Mn7CrO8 [P42/mmc] by r2SCAN+U -> average volume per atom 13.0 Å3/atom
Ca3As4 [Fdd2] by r2SCAN+rVV10 -> rms atomic displacement of calcium per Cartesian direction at 298 K 0.102 Å, rms atomic displacement of arsenic per Cartesian direction at 298 K 0.100 Å
L12 Pt$_{3}$Al, +1.6% biaxial strain in the (110) plane by optB86b-vdW -> lowest optical phonon frequency at Γ (imaginary shown as negative) 81.72 1/cm
Hg$_{3}$O$_{2}$Cl$_{2}$ [P2$_{1}$/c], mobile electrons by r2SCAN+SOC (remark: The undoped crystal's own electrons and holes change the coefficient by 10 μV/K or more up to 10¹⁸ per cm³ at 600 K and up to 10¹⁹ at 900 K, and the second set's often at heavier doping and lower temperature too. Those values hang on the gap, and on giving electrons and holes the same relaxation time. r2SCAN usually makes a gap too narrow. HSE06 gives these bands a gap of 1.29 eV) -> S at carrier concentration 1e+18 cm⁻³ and T = 600 K -383 uV/K, S at carrier concentration 1e+19 cm⁻³ and T = 600 K -234 uV/K, S at carrier concentration 1e+20 cm⁻³ and T = 600 K -78 uV/K
BaCo$_{2}$AsP [I4mm] by DFT-HSE06 -> computed bandgap energy 0.00 eV
ScPSe2S2 [P-1] by r2SCAN+rVV10 shifted to the HSE06 gap -> n(589 nm) at 27° from c 2.58, refractive index n at 22° from [010] (λ = 589 nm) 2.79, RI at 589 nm (vibration direction 4° from a) 2.92
a-Sn$_{0.52}$In$_{0.48}$O$_{x}$ by r2SCAN+rVV10 (remark: a learned potential made the glass) -> high-frequency dielectric constant 4.34, static dielectric constant ε$_{0}$ 15.0
Ag$_{2}$ZnIn$_{2}$S$_{5}$ [Cm] by DFT-r2SCAN -> m$_{e}$* 0.16 mₑ
Ga$_{8}$GeO$_{14}$ [Pmc2$_{1}$] by DFT-r2SCAN -> compression modulus 114 GPa
Sc$_{2}$O$_{3}$ [C2/m], +3.6% shear strain between [001] and [010] by DFT-PBEsol -> harmonic average of the effective mass of holes over crystal directions 2.527 mₑ, strain energy 3.199 meV atom⁻¹, shear stress component 2.377 GPa
LiN$_{3}$ [R$\bar{3}$m], +2.25% shear strain between [0001] and [1-100] by HSEsol -> computed minimum direct band gap 5.345 eV
Mn$_{2}$FeCoNi$_{2}$ [P3m1], +4.5% shear strain between [11-20] and [1-100] by DFT-r2SCAN -> net magnetic moment μ 2.26 μB/atom
ordered InSb$_{0.125}$As$_{0.875}$ [F$\bar{4}$3m], at 600 K by r2SCAN+rVV10 -> 50% thermal conductivity accumulation frequency 29 1/cm, 90% thermal conductivity accumulation frequency 76 1/cm
Co2Ni2Ir5 [C2/m] by DFT-r2SCAN -> elastic constant C$_{46}$ -9.3 GPa
La$_{2}$CuZn [Pmm2] by DFT-HSE06 -> computed bandgap energy 0.00 eV
CdSn2O2(PO4)2 [P21/c] by DFT-HSE06 -> computed bandgap energy 4.40 eV